Lu4SiSe3 (No. 139) (spin-orbit: if heavy) was studied in Ziman's formula (on r2SCAN's electron-phonon coupling, with PBEsol's spin-orbit correction), where its r2SCAN phonon-limited temperature coefficient of resistivity α at room temperature with any correction for spin-orbit coupling equals 0.354 % per K.

Within Ziman's formula (on r2SCAN's electron-phonon coupling, with PBEsol's spin-orbit correction), Th2C2As (No. 15) is found to have a r2SCAN phonon-limited temperature coefficient of resistivity α at room temperature with any correction for spin-orbit coupling of 0.367 % per K.

Within Ziman's formula (on r2SCAN's electron-phonon coupling, with PBEsol's spin-orbit correction), Y3Te4 (Cmmm) is found to have a r2SCAN phonon-limited temperature coefficient of resistivity α at room temperature with any correction for spin-orbit coupling of 0.350 % per K.